First-principles data

At the DFT-HSE06 level, interstitial H in Sr3InRhO6 (space group R-3c) (remark: further charges may be stable) shows a transition level above valence band (+1/-1) of 2.34 eV and a transition level below conduction band (+1/-1) of 0.98 eV.
According to DFT-HSE06, a Ge_{P} center in ZnP4 (space group No. 92) (site 8b, x/a = 0.07, y/b = 0.68, z/c = 0.8) has a transition level above valence band (0/-1) of 0.01 eV and a transition level below conduction band (0/-1) of 1.54 eV.
At the DFT-HSE06 level, a Va_{Zn} center in Cs3ZnH5 (space group No. 140) shows a transition level above valence band (+2/0) of 1.69 eV, a transition level below conduction band (+2/0) of 2.02 eV, a transition level above valence band (0/-2) of 2.82 eV and a transition level below conduction band (0/-2) of 0.89 eV.
At the DFT-HSE06 level, Zr on Hf's site in amorphous HfSiO4 (mean over sites) (remark: this method failed its lab check; a learned potential made the glass) shows a transition level above valence band (+1/0) of 0.64 eV, a transition level below conduction band (+1/0) of 5.30 eV, a transition level above valence band (0/-1) of 5.51 eV and a transition level below conduction band (0/-1) of 0.43 eV.
According to r2SCAN with HSE06 band edges, an O_{P} center in Cd2GeSiP4 (space group No. 82) has a transition level above valence band (+1/0) of 0.82 eV, a transition level below conduction band (+1/0) of 1.26 eV, a transition level above valence band (0/-1) of 0.94 eV and a transition level below conduction band (0/-1) of 1.14 eV.
At the r2SCAN+rVV10 with HSE06 band edges level, Li on Hg's site in HgCd2S3 (space group Cc) shows a transition level above valence band (+1/0) of 0.04 eV, a transition level below conduction band (+1/0) of 1.48 eV, a transition level above valence band (0/-1) of 0.06 eV and a transition level below conduction band (0/-1) of 1.47 eV.
According to r2SCAN with HSE06 band edges, a Zn_{Al} center in ZnAl10O16 (space group No. 160) (3a site at (0, 0, 0.62)) (remark: further charges may be stable) has a transition level above valence band (0/-1) of 1.29 eV and a transition level below conduction band (0/-1) of 5.11 eV.
At the DFT-HSE06 level, a Cl_{O} center in Al4SiO8 (space group No. 12) (on the 4i (0.36, 0, 0.54) site) shows a transition level above valence band (+1/0) of 5.25 eV, a transition level below conduction band (+1/0) of 1.38 eV, a transition level above valence band (0/-1) of 5.67 eV and a transition level below conduction band (0/-1) of 0.96 eV.
According to DFT-HSE06, a Bi_{Sn} center in BiSnBS4 (space group No. 4) has a transition level above valence band (+1/-1) of 1.54 eV and a transition level below conduction band (+1/-1) of 0.51 eV.
According to r2SCAN with HSE06 band edges, a Va_{Au} center in SrAu2O4 (space group No. 88) has a transition level above valence band (-2/-3) of 2.60 eV and a transition level below conduction band (-2/-3) of 0.65 eV.
According to DFT-HSE06, a Va_{Ag} center in Ag2CuAsS4 (space group No. 82) (direct coordinates 0 0.5 0.25, Wyckoff symbol 2c) has a transition level above valence band (0/-1) of 0.10 eV and a transition level below conduction band (0/-1) of 1.24 eV.
At the DFT-HSE06 level, a Va_{Al} center in ordered Sc0.5Al0.5N (space group No. 26) shows a transition level above valence band (+3/+1) of 1.02 eV, a transition level below conduction band (+3/+1) of 3.21 eV, a transition level above valence band (+1/0) of 1.41 eV, a transition level below conduction band (+1/0) of 2.81 eV, a transition level above valence band (-2/-3) of 1.94 eV and a transition level below conduction band (-2/-3) of 2.28 eV.